r2SCAN predicts that TiRh4Al5 in P4/mmm (-2.25% biaxial strain in the (001) plane, other dimensions held) has an average DOS within approximately ±0.2 eV of the Fermi level of 0.305 states/eV per atom, an elastic strain energy of 20.68 meV per atom and an average of the two in-plane principal stresses (tension taken as positive) of -10.88 GPa.

MS-B86bl predicts that Pt5NiSi3 in Amm2 has an average DOS within approximately ±0.2 eV of the Fermi level of 0.218 states/eV per atom.

HSE06 predicts that Cu3Au-type TiPt3 (+2% uniaxial strain along [111], other dimensions held) has an average DOS within approximately ±0.2 eV of the Fermi level of 0.201 states/eV per atom, a ⟨vF⟩ of 3.717 10⁵ m/s, an elastic strain energy of 8.286 meV per atom and a longitudinal stress in uniaxial tension (+) or compression (−) of 8.641 GPa.

SCAN+rVV10 predicts that La3BiSe2 (10-10) in P-3m1 (3.8 Å film) (remark: doubtful) has an average DOS within approximately ±0.2 eV of the Fermi level of 0.172 states/eV per atom.

r2SCAN+D3(BJ) gives UNI in P4/nmm (remark: doubtful) an average DOS within approximately ±0.2 eV of the Fermi level of 0.559 states/eV per atom and a spin polarization P close to the Fermi level of 100 %.

LDA predicts that Ba2Ni4Zn3Ga in P-4m2 (on the lattice of Ba2Au4Zn3Ga) has an average DOS within approximately ±0.2 eV of the Fermi level of 0.580 states/eV per atom.

MS-B86bl gives ZrCoNiZn in F-43m (+0.5% uniaxial strain along [111]) an average DOS within approximately ±0.2 eV of the Fermi level of 0.841 states/eV per atom and a ⟨vF⟩ of 2.963 10⁵ m/s.

HSE06 gives C15b MgCu4Sn (+2% biaxial strain in the (001) plane) an average DOS within approximately ±0.2 eV of the Fermi level of 0.128 states/eV per atom, an elastic strain energy of 5.740 meV per atom and an average of the two in-plane principal stresses (tension taken as positive) of 3.023 GPa.